LaB2O4Cl (P-1) by r2SCAN -> electron density of states mass 44 m_e, effective density of conduction states at 300 K 7.3e+21 per cm³, distance to the next conduction band 0.00 eV, hole mass 2.6 m_e, hole density of states mass 6.3 m_e, effective density of valence states at 300 K 4e+20 per cm³
TiMo3 (Immm), (101) surface by r2SCAN -> surface energy 3.20 J/m²
Zr<sub>3</sub>SiO (Cmcm, no. 63) by r2SCAN -> interband ε2 (0.5 eV) 51, interband ε2 (0.75 eV) 46, interband ε2 (1 eV) 35, interband ε2 (1.25 eV) 28, interband ε2 (1.5 eV) 22, interband ε2 (2 eV) 20
RbSnSeS2 (P-1) by r2SCAN+rVV10 -> mean Bader charge (Rb) 0.84 e, mean Bader charge (Sn) 1.51 e, mean Bader charge (Se) -0.84 e, mean Bader charge (S) -0.75 e